1. Au3HfTe4 (P-43m): r2SCAN+rVV10 magnetic moment per formula unit 0.00 μB
2. Co1 I6 (I-4, tetragonal): r2SCAN+U (remark: the magnetic order is undecided) magnetic moment per formula unit 3.00 μB
3. Nb1 O4 Ti1 (I-4m2, tetragonal): HSEsol magnetic moment per formula unit 0.73 μB
4. Ac2 O6 Pu1 (P-3m1, trigonal): r2SCAN (remark: the magnetic order is undecided) magnetic moment per formula unit 2.00 μB
5. S2 Se2 Ti1 V1 (P-3m1, trigonal): rVV10+SOC (remark: another spin order may be lower) magnetic moment per formula unit 0.80 μB
6. Bi2FeAlSe6 (R3): BLYP (remark: another spin order may be lower) magnetic moment per formula unit 4.75 μB
7. KScSe2 (R-3m): HSE06 magnetic moment per formula unit 0.00 μB
8. Fe5 Si1 Sn4 (P4/mmm, tetragonal): rev-vdW-DF2 magnetic moment per formula unit 0.40 μB
9. Cr1 F10 Sb1 (P2_1/c, monoclinic): r2SCAN+U+rVV10 (remark: the magnetic order is undecided) magnetic moment per formula unit 1.00 μB
10. As4 Mn1 Pt3 Sr2 (P-4m2, tetragonal): r2SCAN magnetic moment per formula unit 4.23 μB
11. Ag13 Mg7 (Imm2, orthorhombic): r2SCAN magnetic moment per formula unit 0.00 μB
12. Cl8 N4 Re3 W1 (C2, monoclinic): r2SCAN+U+rVV10 (remark: the magnetic order is undecided) magnetic moment per formula unit 1.00 μB
13. Co1 Ge1 Li2 O4 (Pc, monoclinic): r2SCAN+U magnetic moment per formula unit 0.00 μB
14. Rb2GaBiH2 (Imm2): r2SCAN+rVV10 magnetic moment per formula unit 0.00 μB
15. Co2Pt3 (R-3m): r2SCAN magnetic moment per formula unit 0.00 μB
16. F7 In1 Pd2 (P-1, triclinic): r2SCAN magnetic moment per formula unit 0.00 μB
17. I8 Li2 Mn3 (R-3m, rhombohedral): r2SCAN+U+rVV10 magnetic moment per formula unit 0.00 μB
18. Co1 Fe6 Pd1 (Amm2, orthorhombic): SCAN (remark: another spin order may be lower) magnetic moment per formula unit 18.98 μB
19. Cr3 Te8 Ti1 (P-3m1, trigonal): r2SCAN+rVV10 magnetic moment per formula unit 7.63 μB
20. GdAgCuI5 (P21): r2SCAN magnetic moment per formula unit 7.00 μB
21. Co1 Ir1 (Pm, monoclinic): optB88-vdW (remark: another spin order may be lower) magnetic moment per formula unit 1.57 μB
22. Ag4 O13 Ru4 (F-43m, cubic): r2SCAN magnetic moment per formula unit 3.96 μB
23. super-tetragonal bismuth ferrite: DSH magnetic moment per formula unit 0.00 μB
24. Li1 Mn1 Ni1 Si1 (P4/nmm, tetragonal): r2SCAN magnetic moment per formula unit 4.09 μB